Computed values

We ran PET-MAD-S 1.6 (machine-learned potential) on tetragonal BaSr<sub>3</sub>Ni<sub>4</sub>Si<sub>4</sub> in I4mm and found that its lowest optical phonon at the zone centre (negative if imaginary) is 76.49 cm⁻¹.

We ran r2SCAN meta-GGA on Sm8CoGa3 in P63mc and found that its quadrupole coupling size (Ga) is 12.7 MHz and its highest NQR line (Ga) is 7.10 MHz.

When tetragonal MgHfN<sub>2</sub> in I4<sub>1</sub>/amd is calculated with Boltzmann equation in r2SCAN, the mean width of the phonons, as a share of their frequency, at 300 K by the Boltzmann equation in r2SCAN is 1.63 %.

We ran r2SCAN meta-GGA on trigonal ScCrPoO<sub>6</sub> in P-31c and found that its electron density of states mass is 9.1 m_e, its effective density of conduction states at 300 K is 6.8e+20 per cm³, its distance to the next conduction band of its spin is 0.00 eV, its hole mass is 2.6 m_e, its hole density of states mass is 5.0 m_e and its effective density of valence states at 300 K is 2.8e+20 per cm³.